Formula & Space group & Functional & Remark & Result \\
\hline
FePbGeTaO6 & F-43m & DFT-PBE & another spin order may be lower & magnetic moment per formula unit 2.46 μB \\
Ti-Fe-Ni compound Ti2FeNi & Fm-3m, No. 225 & DFT-r2SCAN & - & net moment 1.07 μB/formula unit \\
Rb3MoO3F3 & R3 & DFT-r2SCAN & - & total magnetic moment per formula unit 0.00 μ_B \\
magnesium platinum oxide (Mg2Pt3O8) & R-3m, No. 166 & DFT-r2SCAN & - & total spin moment 0.00 μB per formula unit \\
bismuth manganese iron oxide (Bi4MnFe7O18) & P1, No. 1 & DFT-r2SCAN & another spin order may be lower & magnetic moment 0.99 μB per formula unit \\
Sn4As3Se & R-3m, No. 166 & DFT-r2SCAN & - & net magnetic moment 0.00 μB/formula unit \\
Pt-Ni compound PtNi7 & C2/m, No. 12 & DFT-r2SCAN & another spin order may be lower & magnetic moment 5.37 μB/formula unit \\
manganese selenide (MnSe2) & Pa-3, No. 205 & DFT (LDA) & other calculations of this phase find no net moment & total magnetization 1.03 μB per formula unit \\
strontium gold scandium oxide (Sr20Au7ScO32) & I-42m, No. 121 & r2SCANh & - & total magnetic moment per formula unit 0.00 μ_B \\
iron fluoride (FeF4) & I4_1md, No. 109 & DFT-HSE06 & - & total spin moment 0.00 μB per formula unit \\
titanium copper arsenide (Ti3Cu2As4) & P-3m1, No. 164 & DFT-r2SCAN & - & magnetic moment 0.00 μB/formula unit \\
Cr2AlInSe6 & Cm & DFT-HSE06 & another spin order may be lower & total spin moment per formula unit 6.0 μB \\
sodium cobalt iron oxide (Na3CoFeO4) & C2, No. 5 & DFT-r2SCAN & - & magnetic moment per formula unit 0.00 μB \\
silver magnesium scandium fluoride (AgMgScF6) & Imma, No. 74 & DFT-r2SCAN & - & total magnetic moment 0.00 μB per formula unit \\
Cr2CuAs2 & P3m1 & r2SCAN+rVV10 & - & magnetic moment per formula unit 0.1 μB \\
bismuth iodide (BiI3) & P-31m, No. 162 & HSE06+D3 & - & total magnetic moment per formula unit 0.00 μ_B \\
AgZnAuSiTe4 & I-4, No. 82 & r2SCAN+rVV10 & - & net moment per formula unit 0.00 μB \\
manganese indium tantalum oxide (Mn2InTaO6) & R3, No. 146 & DFT (LDA) & - & total magnetic moment 0.04 μB per formula unit \\
copper tantalum oxide (Cu2Ta4O11) & P2_12_12_1, No. 19 & r2SCAN+U & - & magnetic moment per formula unit 0.00 μB \\
MnCuZn2 & Fm-3m & DFT-r2SCAN & - & total magnetic moment 3.78 μB/formula unit \\
Cr-W-Pt-Pd compound CrWPt8Pd2 & Fmmm, No. 69 & r2SCAN+rVV10 & another spin order may be lower & total magnetization 2.21 μB per formula unit \\
thallium iridium telluride (TlIrTe2) & P-3m1, No. 164 & r2SCAN+rVV10 & - & total magnetic moment per formula unit 0.00 μ_B \\
NaMnGe2O6 & C2/c & r2SCAN+rVV10 & - & total magnetic moment per formula unit 4.0 μ_B \\
Ce2CuGe & Pmn21 & DFT-r2SCAN & - & net moment 3.0 μB/formula unit \\
rubidium chromium chloride (RbCrCl3) & C2/c, No. 15 & DFT-r2SCAN & - & total magnetic moment 0.00 μB per formula unit \\
FeB & I41/amd & DFT-r2SCAN & - & magnetic moment 1.55 μB/formula unit \\
palladium telluride (Pd3Te) & I4/mmm, No. 139 & DFT-r2SCAN & - & magnetic moment 0.00 μB/formula unit \\
copper gallium niobium oxide (Cu4GaNbO8) & I-4m2, No. 119 & HSEsol & another spin order may be lower & net moment per formula unit 4.00 μB \\
Ho3Pd2Ge3 & Cmcm & DFT-r2SCAN & 4f moments left out & total spin moment 0.00 μB/formula unit \\
lithium indium tin oxide (LiInSnO4) & P4_122, No. 91 & r2SCAN+rVV10 & - & total magnetic moment 0.00 μB per formula unit \\
barium cobalt oxide (BaCoO2) & I-42d, No. 122 & r2SCAN+U & - & total magnetization 0.00 μB per formula unit \\
Pb2Ga2S5 & Pna21 & DFT-r2SCAN & - & magnetic moment 0.00 μB per formula unit \\